r2SCAN meta-GGA gives CrSc6S8 (space group I4/mmm, tetragonal) a spontaneous magnetization of 0.16 T and a Fermi-level spin polarization of 0.0 %.
r2SCAN meta-GGA gives CoZn7 (space group Fm-3m) a spontaneous magnetization of 0.12 T and a Fermi-level spin polarization of -48 %.
r2SCAN+rVV10 gives Fr2Cu2Cl5 (space group Imma) a spontaneous magnetization of 0.031 T and a Fermi-level spin polarization of -70 %.
r2SCAN meta-GGA gives GaNi5Si (space group P4/mmm, tetragonal) a spontaneous magnetization of 0.040 T and a Fermi-level spin polarization of -48 %.
r2SCAN+U gives LiV4OF11 (space group P1) a spontaneous magnetization of 0.46 T.
r2SCAN meta-GGA predicts that Pt14IrRh (space group Amm2, orthorhombic) has a spontaneous magnetization of 0.25 T and a Fermi-level spin polarization of 2 %.
r2SCAN meta-GGA gives Rh3MgSr4O12 (space group Im-3m, cubic) a spontaneous magnetization of 0.29 T and a Fermi-level spin polarization of -70 %.
r2SCAN+rVV10 predicts that C9H13ClCuN2O3 (space group P21, monoclinic) has a spontaneous magnetization of 0.043 T.